Computed values

At the GGA-PBE level, trigonal AsIn3NP (P3m1) shows a unit cell volume (6 atoms) of 142.6 Å³. According to B3LYP, orthorhombic Se5SnSr2 (P2_12_12) has a conventional cell volume (Z = 8) of 1889 Å³ and a volume per atom of 29.52 Å³. At the WC level, tetragonal Ba2O6SnZr (P4/mmm) shows a volume of the unit cell (10 atoms) of 143.0 Å³. According to rVV10, rock salt AsDy has a cell volume V of 200.6 Å³ and a number of formula units Z of 4. According to r2SCAN+rVV10, tetragonal CoSe2Zn (P-4m2) has a volume of the conventional unit cell (4 atoms) of 86.37 Å³. According to LDA, cubic AsAuBa2 (Fm-3m) has a unit cell volume (16 atoms) of 471.2 Å³. According to GGA-PBEsol, tetragonal Cr8V (I4/mmm) has a unit cell volume of 203.6 Å³ and a number of formula units Z of 2. According to PET-OMat-S (machine-learned potential), rock salt CNb has a cell volume V (8 atoms) of 91.40 Å³ and a volume per atom of 11.43 Å³. According to rev-vdW-DF2, rhombohedral C2GeTi4 (R3m) has a volume of the unit cell (hexagonal axes) of 310.2 Å³ and a number of formula units Z of 3. According to PET-OMAD-S (machine-learned potential), Y2Pd2Pb (P4/mbm) has a volume of the conventional unit cell (Z = 2) of 217.7 Å³. At the r²SCAN level, rhombohedral CdO3Si (R-3) shows a volume of the conventional unit cell (hexagonal axes, 30 atoms) of 312.3 Å³ and a volume per atom of 10.41 Å³. According to GGA-PBE, monoclinic GePd3Si3Ti (Pm) has a volume of the conventional unit cell (Z = 1) of 123.8 Å³. According to r²SCAN, LaNiP2 (Pnma) has a cell volume of 298.6 Å³ and a number of atoms in the cell of 16. According to GGA-PBEsol, rhombohedral GeLiNaO6Te (R3) has a unit cell volume (hexagonal axes, 30 atoms) of 352.3 Å³ and a volume per atom of 11.74 Å³. According to r2SCAN+U, monoclinic FMn4O7 (Cc) has a conventional cell volume of 457.4 Å³, a number of formula units Z of 4 and a volume per atom of 9.530 Å³. According to r2SCAN+rVV10, K2PbSnBr2Cl4 (P1) has a volume of the unit cell of 631.2 Å³ and a number of atoms in the cell of 20. According to r²SCAN, HfCo3P2 (C2/m) has a unit cell volume (36 atoms) of 432.7 Å³. According to GGA-PBEsol, Li3MgIn4 (P-4m2) has a unit-cell volume (8 atoms) of 166.4 Å³. At the PBEsol+D3 level, trigonal Ga2In2SSe3 (P3m1) shows a unit-cell volume of 205.9 Å³ and a number of atoms in the cell of 8. At the MS-PBEl level, cubic NbOSc3 (Pm-3m) shows a cell volume V (5 atoms) of 88.41 Å³ and a volume per atom of 17.68 Å³. At the r²SCAN level, FrPdS2 (Cmcm) shows a cell volume (16 atoms) of 610.2 Å³. According to r²SCAN, InGa6As7 (R3m) has a unit cell volume (hexagonal axes, Z = 3) of 989.7 Å³. According to r2SCAN+rVV10, orthorhombic LiNaSnTe2 (Pnma) has a volume of the unit cell of 578.0 Å³ and a number of atoms in the cell of 20. At the GGA-PBEsol level, cubic Co3S4 (Fd-3m) shows a cell volume V of 765.6 Å³ and a number of formula units Z of 8.